Simulation summary

Task: estimate the DFT (PBEsol) result for Co2Ag2CuRu (C2/m) (remark: doubtful: the cell and its end members may not have kept one structure).
Answer: ΔH_mix relative to CoAgCu (P2/m) and CoAgRu (P2/m) 23.48 meV/atom